First-principles data

Formula & Symmetry & Case & Functional & Mean electron mass [electron masses] \\
\hline
PbH3Br & Cmc2_1 & at 5 GPa & r²SCAN & 0.29 \\
PbMgCs2Te4 & I-42m & - & HSE & 0.46 \\
Ga2InYBr6 & R3 & - & r2SCAN+rVV10 & 2.00 \\
Mg4BaO5 & C2/m & - & r2SCAN+D4 & 1.40 \\
InCuGeTe3Se & P1 & - & HSE & 0.29 \\
SnZrKF7 & Pmna & - & r²SCAN & 12.00 \\
Ag2KPSe4 & I-42m & - & r2SCAN+D4 & 0.19 \\
Ag2NaAsO4 & I-42m & - & r²SCAN & 0.34 \\